Computed values

the hafnium palladium carbide Hf4PdC3 (space group R-3m, rhombohedral) was studied in r²SCAN, where its average QTAIM charge of Hf equals 1.91 e, its average QTAIM charge of Pd equals -1.28 e and its average QTAIM charge of C equals -2.12 e.